r2SCAN+rVV10 with HSE06 band edges gives Sb_Cu in CuSbS3 (R-3) (in the growth that favours it most) (remark: further charges may be stable) an E_form (EF at midgap) of 0.33 eV.
r2SCAN+rVV10 with HSE06 band edges predicts that N_Te in Na3NdSc2Te6 (C2/m) (site 8j at 0.25 0.18 0.27, in the growth that favours it most) has an E_form (EF at midgap) of 1.61 eV.
r2SCAN with HSE06 band edges gives Co_Zr in monoclinic ZrO2 (in the growth that favours it most) an E_form (EF at midgap) of 1.39 eV.
r2SCAN with HSE06 band edges gives Ge_Si in Ge2SiO6 (C2/c) (in the growth that favours it most) an E_form (EF at midgap) of 0.26 eV.